Calculated properties

DFT (r2SCAN) predicts that CaY2H8 in Immm has an energy spacing of the two uppermost valence bands of 1.75 eV.
r²SCAN+rVV10 gives C16H6Cu2N16 in P21/c an energy above hull (E_hull) of 338 meV atom⁻¹, a cohesive energy of the solid of 5.32 eV/atom and a density ρ of 1.97 g/cm^3.
DFT (PBEsol) predicts that Sn2HgLu in P4/nmm has an elastic stiffness constant C33 of 102.9 GPa, an elastic stiffness constant C44 of 30.29 GPa, a Hill-averaged Poisson ratio of 0.322, an isotropic aggregate VP of 3.143 km/s, a polycrystalline transverse sound velocity of 1.612 km/s and an elastic-constant Debye temperature TD of 188.2 K.
r²SCAN+rVV10 predicts that an AuSn(0001)/Sb2S3(100) junction (remark: this method failed a lab check: work of separation) has a separation work of 0.23 J/m2.
r²SCAN+rVV10 gives ZnRbSbTe3 in Cmcm a density of states at the Fermi level with spin-orbit coupling of 0.03 per eV per atom.
DFT (r2SCAN) predicts that Pd3Pt2 in I4/mmm has a calculated energy gap of 0.00 eV.
DFT (r2SCAN) gives PdCr3N in P-4m2 an avg. Bader charge (Cr) of 0.97 e, an avg. Bader charge (Pd) of -1.19 e and an avg. Bader charge (N) of -1.73 e.
DFT (r2SCAN) gives Al4Mn3 in C2/m a stiffness coefficient c44 of 89.9 GPa, a stiffness coefficient c55 of 101 GPa, a stiffness coefficient c66 of 56.0 GPa, a stiffness coefficient c15 of -10.5 GPa, a stiffness coefficient c25 of -6.8 GPa and a stiffness coefficient c35 of 27.1 GPa.
DFT (r2SCAN) gives Ce5LaN6 in C2/m a saturation magnetisation μ_0M_s of 0.19 T and a degree of spin polarisation at the Fermi energy of 70 %.
DFT (r2SCAN) gives InPt4Ba2Ge3 in P-4m2 a Drude plasma energy ħΩ_p of 4.06 eV, an rms electron group velocity at EF of 4.89 ×10⁵ m/s, a ρλ of 15.7 ×10⁻¹⁶ Ω m², a lowest free-carrier plasma energy of 3.34 eV, an ωp,max of 4.37 eV and a ρ0λ along the best axis of 12.9 ×10⁻¹⁶ Ω m².
DFT-LDA gives a neutral O interstitial in SrW4O12 in Im-3m (34-atom cell) an electronic density of states near the Fermi level (within about 0.4 eV) of 0.367 states/eV per atom.
DFT (r2SCAN) predicts that Rb3SeF7 in P4/mbm has an energy above hull (E_hull) of 14 meV atom⁻¹, a cohesive energy of the solid of 3.46 eV/atom and a density ρ of 3.89 g/cm^3.